formula & space group & measured & functional & result \\
\hline
Cs$_{2}$CoFeO$_{6}$ & Pm, No. 6 & - & r²SCAN+U & density 3.89 g/cm³ \\
ThOCl$_{2}$ & P6$_{3}$/mmc, No. 194 & - & rev-vdW-DF2 & density 5.83 g/cm³ \\
NaRuO$_{3}$ & Pnna, No. 52 & - & r²SCAN & density 4.86 g/cm³; cohesive energy 4.50 eV/atom \\
LuFe2O4 & P1 & - & r²SCAN+U & density 6.75 g/cm³ \\
ZrCo3B2 & R-3m & - & r²SCAN & density 7.98 g/cm³; energy above competing phases 47 meV/atom; cohesive energy 5.86 eV/atom; states at Fermi level 0.37 per eV per atom \\
RbAgO$_{2}$ & Cmcm, No. 63 & - & r²SCAN & density 4.42 g/cm³; energy above competing phases -38 meV/atom; cohesive energy 3.08 eV/atom \\
ZrIr$_{4}$Pt$_{2}$Al$_{3}$ & P4/mmm, No. 123 & - & r²SCAN & density 15.25 g/cm³; energy above competing phases 17 meV/atom; cohesive energy 6.64 eV/atom; states at Fermi level 0.30 per eV per atom \\
Ti$_{2}$SnB & P-6m2, No. 187 & - & r²SCAN & density 5.69 g/cm³; energy above competing phases 425 meV/atom; cohesive energy 4.96 eV/atom; states at Fermi level 0.41 per eV per atom \\
CdSn$_{2}$Se$_{3}$ & P-3m1, No. 164 & - & r²SCAN & density 6.27 g/cm³; energy above competing phases 76 meV/atom; cohesive energy 3.01 eV/atom \\
K$_{2}$OsNbO$_{6}$ & Fm-3m, No. 225 & - & r²SCAN & density 6.20 g/cm³; energy above competing phases -2 meV/atom; cohesive energy 5.46 eV/atom \\
AgInS$_{2}$ & R-3m, No. 166 & AgInS2 (chalcopyrite, I-42d): density = 5 g/cm³ (X-ray) & r²SCAN & density 5.97 g/cm³; energy above competing phases 45 meV/atom \\
CaBe2Ge2-type PrNi$_{2}$As$_{2}$ & - & - & r²SCAN & density 8.12 g/cm³; energy above competing phases -7 meV/atom; states at Fermi level 0.36 per eV per atom \\
RbVTeO$_{6}$ & C2, No. 5 & - & r²SCAN & density 4.76 g/cm³; energy above competing phases 13 meV/atom; cohesive energy 4.61 eV/atom \\
Cs$_{2}$KRhF$_{6}$ & Fm-3m, No. 225 & density = 4.59 g/cm³ (elpasolite, powder) & r²SCAN & density 4.66 g/cm³; energy above competing phases -47 meV/atom; cohesive energy 3.96 eV/atom \\
LiCu2NbS4 & I-4 & - & r²SCAN & density 3.79 g/cm³; energy above competing phases 51 meV/atom; cohesive energy 4.33 eV/atom \\
PdSe$_{4}$ & P-1, No. 2 & - & r²SCAN+rVV10 & density 5.42 g/cm³; energy above competing phases 109 meV/atom; cohesive energy 3.14 eV/atom; states at Fermi level 0.19 per eV per atom \\
CsInSiO$_{4}$ & Pna2$_{1}$, No. 33 & - & r²SCAN+rVV10 & density 4.45 g/cm³; cohesive energy 5.22 eV/atom \\
Cu6NiS7 & P3m1 & - & r²SCAN & density 4.67 g/cm³; energy above competing phases 28 meV/atom; cohesive energy 3.77 eV/atom; states at Fermi level 0.63 per eV per atom \\
rhombohedral GaF$_{3}$ & - & density = 4.47 g/cm³ (rhombohedral), cohesive energy = 4.35 eV per atom (heats of formation) & GGA-PBE & density 4.20 g/cm³; energy above competing phases -2585 meV/atom; cohesive energy 4.11 eV/atom \\
K$_{2}$P$_{3}$ & Fmmm, No. 69 & - & r²SCAN & density 1.98 g/cm³; energy above competing phases -37 meV/atom; cohesive energy 2.95 eV/atom \\
Rb3Cu3P2 & R-3m & - & r²SCAN+rVV10 & density 4.23 g/cm³; energy above competing phases -28 meV/atom; cohesive energy 3.12 eV/atom \\
1T-Li$_{2}$MnO$_{2}$ & - & - & r²SCAN & density 3.69 g/cm³; energy above competing phases 39 meV/atom; cohesive energy 4.34 eV/atom \\
Sr$_{2}$BN$_{2}$(N$_{3}$) & R-3m, No. 166 & - & r²SCAN+rVV10 & density 2.97 g/cm³; energy above competing phases 58 meV/atom; cohesive energy 5.11 eV/atom \\
CeIrPtB & P3$_{2}$12, No. 153 & - & GGA-PBE & density 13.32 g/cm³; energy above competing phases 60 meV/atom; cohesive energy 6.65 eV/atom; states at Fermi level 1.35 per eV per atom \\